Simulation summary

Formula  Symmetry  Theory  Result
Pd-Pt-Sn compound PdPtSn2  #164  r2SCAN  cell volume V (4 atoms) 81.04 Å³
Ba2Lu2O5  P4/mmm  MACE-MPA-0 (machine-learned potential)  cell volume V (Z = 1) 158.2 Å³
ScAuSn  P63mc  optPBE-vdW  cell volume V 132.3 Å³; number of formula units Z 2
La2Sc6SbAs7  Imm2  SevenNet-l3i5 (machine-learned potential)  cell volume V 750.2 Å³; number of atoms in the cell 32
InAlNSb  #156  vdW-DF-cx  cell volume V 88.23 Å³; number of formula units Z 1
Ti3VC4 (titanium vanadium carbide)  #221  r2SCAN  cell volume V 78.80 Å³; number of formula units Z 1
Pd3Au  I4/mmm  r2SCAN+SOC  cell volume V 124.1 Å³; number of atoms in the cell 8; volume per atom 15.51 Å³
K2PtCl4  P4/mmm  r2SCAN+rVV10  cell volume V 195.7 Å³; number of atoms in the cell 7; volume per atom 27.95 Å³